First-principles data

According to r²SCAN, Ge (P43212) (at 600 K) has a lattice thermal conductivity within one 100 nm grain (a) of 4.0 W/(m K), a lattice thermal conductivity within one 100 nm grain (b) of 4.0 W/(m K) and a lattice thermal conductivity within one 100 nm grain (c) of 2.6 W/(m K).
According to r2SCAN+U, CaCrF5 (C2/c) (at 300 K) has a lattice thermal conductivity within one 100 nm grain (a) of 3.1 W/(m K), a lattice thermal conductivity within one 100 nm grain (b) of 1.9 W/(m K) and a lattice thermal conductivity within one 100 nm grain (c) of 3.1 W/(m K).